Calculated properties

C₅H₁₂CdCl₃N [Cc]
functional: r²SCAN+rVV10 and r²SCAN
electron Fröhlich parameter αe: 2.99
e⁻ polaron binding energy: 86 meV
electron effective mass including polaronic renormalisation: 1.7 mₑ
hole Fröhlich coupling constant: 5.00
stabilisation energy of the hole polaron: 147 meV
mean polar LO phonon energy: 28 meV

Na₃AuO₂ (sodium gold oxide) [P4₂/mnm]
functional: r²SCAN
electron Fröhlich parameter αe: 4.57
e⁻ polaron binding energy: 162 meV
electron effective mass including polaronic renormalisation: 4.7 mₑ
hole Fröhlich coupling constant: 7.81
mean polar LO phonon energy: 33 meV